{"formula": "La2Y3In4", "sg": "P21/c", "xc": "DFT-r2SCAN", "mean La Bader volume [Å³]": 27.4, "mean Y Bader volume [Å³]": 19.3, "mean In Bader volume [Å³]": 41.0}
{"formula": "orthorhombic Au1 Cu4 Pd2", "sg": "Cmcm", "xc": "DFT-PBEsol", "remark": "doubtful: it relaxed to a cell whose proportions differ from the given one's by over 8%", "mean atomic volume [Å3/atom]": 13.1}
{"formula": "tetragonal Ca2 La1 N1 Sb1", "sg": "P4/mmm", "xc": "DFT-r2SCAN", "DOS at the Fermi level (SOC included) [per eV per atom]": 0.43}
{"formula": "largely disordered Sr/amorphous Al2O3 gate stack, with 7 interfacial O atoms per nm²", "xc": "r2SCAN with HSE06 band edges", "remark": "a learned potential made the glass; doubtful", "barrier height ΦBp [eV]": 5.293}
{"formula": "tetragonal ordered Ba0.2Ca0.8Zn", "sg": "P4/mmm", "xc": "DFT-r2SCAN", "Ba 5d PDOS at EF (states/eV/Ba atom)": 0.86, "Ca 3d PDOS at EF (states/eV/Ca atom)": 0.60, "Zn 3d PDOS at EF (states/eV/Zn atom)": 0.005}
{"formula": "monoclinic stannic chloride (SnCl4)", "sg": "P21/c", "xc": "r2SCAN+rVV10", "effective mass of holes in a direction inclined at 11° to [101] [m_e]": 3.6, "mh* along b [m_e]": 9.4, "effective mass of holes in a direction inclined at 10° to [10−1] [m_e]": 14}
{"formula": "trigonal Ho2 O2 Se1", "sg": "P-3m1", "case": "electrons", "xc": "DFT-HSE06", "maximum power factor divided by relaxation time at room temperature [×10¹⁰ W/(m K² s)]": 8.7, "maximum power factor divided by relaxation time at 600 K [×10¹⁰ W/(m K² s)]": 24, "maximum power factor divided by relaxation time at 900 K [×10¹⁰ W/(m K² s)]": 43}
{"formula": "TaNbO2N2", "sg": "C2/m", "case": "at 300 K", "xc": "DFT-r2SCAN", "50% thermal conductivity accumulation frequency at 100 nm grain size [cm^-1]": 89, "90% thermal conductivity accumulation frequency at 100 nm grain size [cm^-1]": 333}